Calculated properties

clinoenstatite-type magnesium metagermanate
functional: MACE-MPA-0 (machine-learned potential)
cell volume: 453.8 Å³
number of atoms in the cell: 40

CaZnO₂ (I4₁/amd, tetragonal)
functional: SevenNet-0 (machine-learned potential)
volume of the conventional unit cell: 194.5 Å³
number of formula units Z: 4

NbMoS₂Se₂ (P3m1, trigonal)
functional: PBE+D3(BJ)
volume of the conventional unit cell (Z = 1): 115.1 Å³

CaPdBi (F-43m, cubic)
functional: PET-OMat-S (machine-learned potential)
unit cell volume (Z = 4): 317.3 Å³

Mn₂FeHf₃Sb₆ (P-31m, trigonal)
functional: DFT (r2SCAN)
cell volume: 276.3 Å³
number of formula units Z: 1

MnFePtAl (F-43m, cubic)
functional: r²SCAN+rVV10
remark: doubtful: the run may have ended in a false, metastable or unconverged electronic or spin state
volume of the unit cell: 213.6 Å³
number of atoms in the cell: 16

In₂Al₃P₃Sb₂ (R3m, rhombohedral)
functional: PET-OMAD-S (machine-learned potential)
unit-cell volume (hexagonal axes): 767.1 Å³
number of formula units Z: 3
volume per atom: 25.57 Å³

MgZnO2 (P-4m2)
functional: DFT (r2SCAN)
conventional cell volume: 47.28 Å³
number of formula units Z: 1
volume per atom: 11.82 Å³

Cu2NiSn (Fm-3m)
functional: PBE0
conventional cell volume: 219.2 Å³
number of atoms in the cell: 16

Ag₂SiSeTe₂ (Cmc2₁, orthorhombic)
functional: DFT (PBEsol)
unit cell volume (24 atoms): 657.8 Å³
volume per atom: 27.41 Å³

MgCd2S2Te (Cm)
functional: DFT (r2SCAN)
unit cell volume (Z = 2): 331.6 Å³

iridium ditelluride (C2/m, monoclinic)
functional: DFT (PBEsol)
unit-cell volume (Z = 6): 428.2 Å³
volume per atom: 23.79 Å³

GaMoF₆ (R-3, rhombohedral)
functional: r²SCAN+U
unit cell volume (hexagonal axes): 305.5 Å³
number of formula units Z: 3

LaYO3 (P3m1)
functional: SevenNet-0 (machine-learned potential)
unit cell volume (5 atoms): 76.48 Å³

Fe3Si (Fm-3m)
functional: DFT (PBEsol)
cell volume V: 171.5 Å³
number of atoms in the cell: 16

Ra₄Cu₂Sc₂O₉ (Fmmm, orthorhombic)
functional: DFT (r2SCAN)
conventional cell volume: 1134 Å³
number of formula units Z: 4
volume per atom: 16.67 Å³

EuCu4As2 (R-3m)
functional: r²SCAN+rVV10
cell volume (hexagonal axes): 334.5 Å³
number of formula units Z: 3
volume per atom: 15.93 Å³

HfTi₂SSe₅ (P3m1, trigonal)
functional: rVV10
volume of the unit cell: 208.3 Å³
number of atoms in the cell: 9

Na₂MgF₄ (Pbca, orthorhombic)
functional: r²SCAN+rVV10
unit cell volume (28 atoms): 335.2 Å³

LaRuCoB₂ (I-4m2, tetragonal)
functional: PET-OMat-S (machine-learned potential)
unit cell volume (10 atoms): 145.7 Å³

orthorhombic dinickel germanide
functional: DFT (r2SCAN)
cell volume (12 atoms): 138.7 Å³

CuHg₂AlSe₄ (I-4, tetragonal)
functional: DFT (PBEsol)
volume of the unit cell (16 atoms): 395.9 Å³

Co₂NiSn₆ (P-3m1, trigonal)
functional: SevenNet-0 (machine-learned potential)
unit cell volume (9 atoms): 183.6 Å³
volume per atom: 20.39 Å³

LaZn₂Si₂ (Imm2, orthorhombic)
functional: DFT (PBEsol)
unit cell volume (10 atoms): 181.9 Å³